DFT results

Task: estimate the r2SCAN+rVV10 shifted to the HSE06 gap result for Cl3 Cs1 Cu2 [#63].
Answer: direct optical absorption onset E_onset at 1 μm⁻¹ 3.95 eV, calculated optical absorption onset relative to E_g 0.25 eV, direct optical absorption onset E_onset at 10 μm⁻¹ 5.61 eV, optical absorption coefficient for vertical transitions at a wavelength of 589 nm 0.00 per μm and theoretical maximum power conversion efficiency of a 0.5 μm thick solar cell from direct absorption 0.2 %